crystal; theory; remark; VBM of the bottom layer relative to the top layer [eV]
PtS2 on Mo0.75W0.25S2; r2SCAN+rVV10 with HSE06 band edges; this method failed a lab check: barrier for holes; 0.742
WSe2 on BiClTe; r2SCAN+rVV10 with HSE06 band edges; this method failed a lab check: barrier for holes; -0.707
Bi2Te3 on GeI2; r2SCAN+rVV10 with HSE06 band edges; this method failed a lab check: barrier for holes; -0.650
HfS₂/ZrSe₂ heterobilayer; r2SCAN+rVV10 with HSE06 band edges; this method failed a lab check: barrier for holes; 0.873